DFT results

[r2SCAN+rVV10 with HSE06 band edges] Fm-3m Pt(100) on Fm-3m MgO(100) (remark: this method failed a lab check: a barrier's change between two metals on one substrate): electron barrier = 4.30 eV, hole barrier = 2.39 eV
[r²SCAN] AgC3O5N5 (P21/c): nearest neighbours (O–N) = 1.24 Å, nearest neighbours (N–N) = 1.26 Å, nearest neighbours (C–N) = 1.31 Å, nearest neighbours (Ag–N) = 2.31 Å
[r²SCAN] ordered Mg2.5Cd0.5Ga (Amm2): volume = 20.3 Å³/atom
[GGA-PBEsol] Ta2NbP3 (R32): volume = 15.5 Å³/atom
[r2SCAN+rVV10] rock-salt KBr (Fm-3m): density = 2.83 g/cm³, energy above competing phases = -303 meV/atom, cohesive energy = 3.18 eV/atom; vs experiment: density = 2.7 g/cm³ (298 K), cohesive energy = 138.6 kcal/mol
[r2SCAN shifted to the HSE06 gap] Ag2MnGeS4 (Pna21): calculated onset above band gap = 0.13 eV, onset of direct absorption at 10 per μm = 3.14 eV, direct absorption at 589 nm = 0.00 per μm, efficiency of an ideal solar cell 0.5 μm thick by direct absorption = 13.1 %
[HSE] WTi3O8 (P2/m), neutral Vac_Ti defect (site 2 of 2), 24-atom supercell, elemental reference states (remark: doubtful: it includes the strain energy of another functional's geometry): defect formation energy = 5.85 eV
[GGA-PBEsol] ordered PbGe0.5Si3.5 (Imm2): volume = 23.5 Å³/atom
[r2SCAN, at 300 K with vibrations] PuFeAl2 (Cmcm): volume at 300 K with vibrations by r2SCAN = 17.59 Å³ per atom
[r²SCAN] Y12Mn5C15 (P-62m): largest atomic moment = 1.75 μB, magnetisation = 0.06 T, size of the spin polarisation at Fermi level = 31 %, lead of parallel spins over the best other order = 11 meV per magnetic atom
[r2SCAN+rVV10] defect chalcopyrite HgGa2Se4, for T = 300 K: lattice thermal conductivity (a) = 2.1 W/(m K), lattice thermal conductivity (b) = 2.1 W/(m K), lattice thermal conductivity (c) = 2.1 W/(m K)
[GGA-PBEsol] Y4P3Bi (Pm-3m), P = 0.5 GPa: volume = 24.0 Å³/atom